Calculated properties

We ran r2SCAN+U on BiCoRuO6 in P312 and found that its total spin moment is 2.08 μB/formula unit. When Ca3YPd4 in P4/mmm is calculated with r²SCAN, the total spin moment is 0.00 μB/formula unit.